compound, symmetry, method, superconducting gap parameter Δ without local 4f moments [meV], "relative spread of the superconducting gap, neglecting 4f magnetic moments [%]", London penetration depth in the absence of 4f moments [nm], coherence length ξ neglecting 4f moments [nm], γ (with electron-phonon mass enhancement) [mJ/(K² mol of formula units)], density of states at the Fermi level for both spins [per eV per atom]
HoPd₂Ge₂, #139, r²SCAN, 0.17, 48, 44, 540, 8.0, 0.44